Simulation summary

Crystal	Space group	Method	Remark	Result
Y5Sc3As8	R-3m	PET-OMAD-S (machine-learned potential)	-	unit-cell volume (hexagonal axes, Z = 3) 1069 Å³; volume per atom 22.28 Å³
LaRh2Zn4	I4/mmm	PBEsol	-	unit-cell volume (Z = 2) 223.3 Å³
BePbZnCdS4	I-4	r2SCAN	-	unit-cell volume (Z = 2) 352.5 Å³
GeC	P63/mmc	rev-vdW-DF2	-	unit-cell volume 64.27 Å³; number of formula units Z 2
Cs2TlI5	I4mm	r2SCAN+rVV10	-	unit-cell volume 803.8 Å³; number of atoms in the cell 16
TaTi2Se6	C2/m	rVV10	-	unit-cell volume (Z = 2) 418.0 Å³; volume per atom 23.22 Å³
Zr4S2Se3Te3	P3m1	rVV10	-	unit-cell volume 325.4 Å³; number of formula units Z 1
chalcopyrite copper gallium telluride	I-42d	PBE+D3(BJ)	-	unit-cell volume 433.8 Å³; number of atoms in the cell 16
La4Cu6MnS10	P-1	PBE0	-	unit-cell volume (21 atoms) 409.1 Å³
CO2	Pa-3	rVV10	doubtful: two programs disagree under rVV10	unit-cell volume 166.9 Å³; number of formula units Z 4; volume per atom 13.91 Å³
In2Ge3Se2Cl2	Cm	r2SCAN+rVV10	-	unit-cell volume 485.8 Å³; number of atoms in the cell 18
Zn2SSe	P-4m2	PBEsol	-	unit-cell volume (4 atoms) 82.95 Å³
Cu2AsBr	R3m	LDA	-	unit-cell volume (hexagonal axes, 12 atoms) 229.7 Å³
Rb3TlF6	P21/c	r2SCAN	-	unit-cell volume (20 atoms) 412.8 Å³
CaZrP2O8	P-3m1	MS-PBEl	-	unit-cell volume (Z = 1) 164.5 Å³
BeSiN2 (beryllium silicon nitride)	P3m1	r2SCAN	-	unit-cell volume (Z = 1) 33.64 Å³